## NdNiO3 in Pnma
r2SCAN+U results
free-carrier plasma energy without interband screening: 2.72 eV
solar absorptance at zero transmittance: 71 %
visible transmittance T<sub>vis</sub> at a film thickness of 10 nm: 75 %
hyperbolic bandwidth: 0.00 eV
average interband dielectric loss factor ε″ over the 800–2500 nm band: 6.4

## Ba<sub>2</sub>TaO<sub>3</sub>N in Cmcm, free carriers (electrons)
r2SCAN + SOC results
thermopower S with 1e+18 carriers/cm³ at 600 K: -540 μV/K
thermopower S with 1e+19 carriers/cm³ at 600 K: -342 μV/K
thermopower S with 1e+20 carriers/cm³ at 600 K: -146 μV/K

## GdMnO<sub>3</sub> (gadolinium manganite) in Pnma
r2SCAN+U results
on-site magnetic moment m_Gd: 6.85 Bohr magnetons
on-site magnetic moment m_Mn: -3.35 Bohr magnetons

## KInSTe in Cc
MACE-MPA-0 (machine-learned potential) results
lowest zone-center optical phonon frequency (negative if imaginary): 40.69 cm⁻¹